Calculated properties

Formula & Space group & Case & Theory & Remark & Result \\
\hline
TaSe & R-3m & - & r2SCAN+rVV10 & - & electronic density of states N(EF) with SO coupling 0.36 per eV per atom \\
BaLi2GeSSe3 & P1 & - & HSE06 & - & calculated minimum direct energy gap 2.517 eV; direction-averaged hole mass mh (harmonic mean) 0.782 m_0 \\
RuNi2AgO6 & R3, No. 146 & - & r2SCAN+U and HSE06 & - & elastic constant C15 1.7 GPa \\
pyrochlore Ta2Cd2O7 & - & - & Boltzmann equation in r2SCAN & - & ratio of coherence conductivity κc to total lattice thermal conductivity κL at 300 K (BTE with the r2SCAN functional) 44.00 %; lattice thermal conductivity anisotropy ratio κ_max/κ_min at 300 K (BTE, r2SCAN) 1.00; r2SCAN phonon thermal conductivity κph in the direction of poorest heat conduction at 300 K 2.00 W/mK; mean fractional phonon linewidth at T = 300 K from r²SCAN Boltzmann transport calculations 6.00 %; direction-averaged lattice contribution to the thermal conductivity at 300 K from Boltzmann transport theory at the r2SCAN level 2.00 W/mK \\
CdAl4Sb4S & I-4 & (312) surface & r2SCAN+rVV10 & - & surface ionization energy (IE) calculated with a semilocal XC functional 5.15 eV; surface electron affinity χ from a semilocal functional 3.72 eV \\
a-Te77In12Ge11 & - & - & r2SCAN+rVV10 & a learned potential made the glass & ρ 5.70 g/cm³ \\
NaHgAlCl4 & P21/m & - & r2SCAN+rVV10 & - & energy above the hull (EAH) 78 meV atom⁻¹; E_coh 3.17 eV/atom; mass density 3.21 g/cm³; DFT+SOC formation energy -1.609 eV/atom \\
D019 Ni3Zr & P6_3/mmc, No. 194 & - & r²SCAN & - & Eliashberg coupling constant λ 0.15; percentage of the electron-phonon coupling constant λ from the three lowest branches 26 %; superconducting Tc 0.00 K; anisotropic Tc 0.00 K; γ (with electron-phonon mass enhancement) 5.6 mJ/(K² mol of formula units); spin-summed Fermi-level DOS 0.51 per eV per atom \\
AlInS3 & P6_1, No. 169 & - & r²SCAN & - & energy above the hull (EAH) 0.0 meV atom⁻¹; E_coh 3.99 eV/atom; mass density 3.32 g/cm³ \\
zincochromite (Cr2ZnO4) & - & - & r2SCAN+U shifted to the HSE06 gap & - & refractive index n (λ → ∞) 2.07; high-frequency dielectric constant 4.26; refractive index n (λ = 589 nm) 2.11; Abbe's number 33; direct absorption onset at α = 1 μm⁻¹ 4.97 eV; calculated absorption onset energy minus bandgap 0.38 eV \\
Mg4P6N12S & I-43m & - & r²SCAN & - & energy above the hull (EAH) 0.0 meV atom⁻¹; E_coh 4.83 eV/atom; mass density 2.82 g/cm³ \\
GaZrPd2 & Fm-3m, No. 225 & neutral missing zirconium atom (VZr), μ_Zr at the Zr-rich limit & r²SCAN & Another defect let the crystal relax to a form that is 8 meV per atom lower, so the crystal may be unstable, though in a metal so small a gain may come from the sampling of k-points & defect formation energy 1.46 eV \\